Simulation summary

* (110)-oriented zircon-type ScAsO4 surface, 9.5 Å slab: DFT (r2SCAN) surface electron affinity 4.17 eV
* Co4Zn5 (I4/mmm), double counting: fixed, bands: r2scan, kelvin: 600: r2SCAN+DMFT at 600 K with a fixed double counting magnetic ions' share of the states at the poorer edge of the gap by DMFT, taken as 0 if there is no gap or a wide band sets it 0.00 %
* wolframite-type ScTaO4 (P2/c), W on Ta's site: r2SCAN with HSE06 band edges unpaired electrons (charge +1) 0.00, unpaired electrons (charge 0) 1, unpaired electrons (charge -2) 1, unpaired electrons (charge -3) 0.00
* AgMnSnTe3 (P2_1/m), 119Sn Mössbauer spectrum: r2SCAN+rVV10 isomer shift against CaSnO3 or SnO2 (Sn) 3.39 mm/s, quadrupole splitting (Sn) -0.39 mm/s, field gradient Vzz (Sn) 4.68 ×10²¹ V/m², field gradient's asymmetry (Sn) 0.22
* NaLiBe2F6 (C2/c): DFT (r2SCAN) mean electron effective mass 0.67 m_e
* Sc2Zn3Al (P63/mmc), (10-10) surface, 4.5 Å film: MS-B86bl calculated band gap 0.00 eV
* Hf4CoAg (P4/mmm): r2SCAN+DMFT at 600 K with a fixed double counting magnetic ions' share of the states at the poorer edge of the gap by DMFT, taken as 0 if there is no gap or a wide band sets it 0.00 %
* Cs3Rb3AlF8 (R-3m): DFT (r2SCAN) field gradient Vzz (Cs) 10.7 ×10²¹ V/m², field gradient's asymmetry (Cs) 0.88, quadrupole coupling size (Cs) 0.886 MHz, highest NQR line (Cs) 0.174 MHz, field gradient Vzz (Rb) 6.89 ×10²¹ V/m², field gradient's asymmetry (Rb) 0.06
* Sc2CoAl4Ge2 (I4/mmm), biaxial ε_∥ = -3.6%, (100) plane: DFT (r2SCAN) volume 15.9 Å³/atom
* AuS (C2/c): DFT (r2SCAN) reflectance (450 nm) 42 %, reflectance (550 nm) 43 %, reflectance (633 nm) 48 %, reflectance (650 nm) 49 %
* La2NiPd3Al2 (P3m1): DFT (r2SCAN) absorption of a small sphere in water (400 to 700 nm) 22 μm²/μm³, absorption of a small sphere in water (700 to 1350 nm) 7.1 μm²/μm³
* AlHfVO6 (P2_1/c): DFT (r2SCAN) calculated least direct gap 2.23 eV